Simulation summary

With DFT (r2SCAN), we obtain for Li2SrGeTe4 (I-42m) a high-frequency dielectric constant of 6.75, a lowest zone-centre optical mode frequency of 51 cm⁻¹, a maximum zone-center phonon frequency with LO-TO splitting of 339 cm⁻¹, a lowest polar phonon frequency of 51 cm⁻¹ and a static birefringence Δn(0) of 0.
Calculations on ordered Mg0.25Zn0.75Te (I-42m) with r2SCANh yield a high-frequency dielectric constant of 6.64, a lowest zone-centre optical mode frequency of 58 cm⁻¹ and a maximum zone-center phonon frequency with LO-TO splitting of 275 cm⁻¹.